{"formula": "LiVF6", "sg": "P21", "xc": "r2SCAN+U+rVV10", "formation enthalpy [eV per atom]": -2.88}
{"formula": "Cu4OF5", "sg": "P2/c, no. 13", "xc": "r2SCAN+U", "formation enthalpy [eV per atom]": -1.50}
{"formula": "YRhH6", "sg": "R-3m, no. 166", "xc": "LDA", "formation enthalpy [eV per atom]": -0.57}
{"formula": "Pt10InSn", "sg": "C2/m, no. 12", "xc": "r2SCAN", "formation enthalpy [eV per atom]": -0.24}
{"formula": "Hf4CB", "sg": "I41md, no. 109", "xc": "LDA", "remark": "doubtful: it includes the strain energy of another functional's geometry", "formation enthalpy [eV per atom]": -0.46}
{"formula": "RbKCd2Br6", "sg": "C2/c, no. 15", "xc": "r2SCAN+rVV10", "formation enthalpy [eV per atom]": -1.37}
{"formula": "W4ReAlSi4", "sg": "P4/nmm, no. 129", "xc": "r2SCAN", "formation enthalpy [eV per atom]": -0.26}
{"formula": "Ba3AuAs", "sg": "C2/m, no. 12", "xc": "r2SCAN+rVV10", "formation enthalpy [eV per atom]": -0.92}
{"formula": "ScIn2CrO6", "sg": "R3, no. 146", "xc": "r2SCAN+U", "formation enthalpy [eV per atom]": -2.50}
{"formula": "MnPd4PtP", "sg": "P4/mmm, no. 123", "xc": "r2SCAN", "formation enthalpy [eV per atom]": -0.54}
{"formula": "FeSbTe", "sg": "Pmn21, no. 31", "xc": "r2SCAN", "formation enthalpy [eV per atom]": -0.01}
{"formula": "Mn3Cr7FeSi5", "sg": "R3m, no. 160", "xc": "MACE-MPA-0 (machine-learned potential)", "formation enthalpy [eV per atom]": -0.22}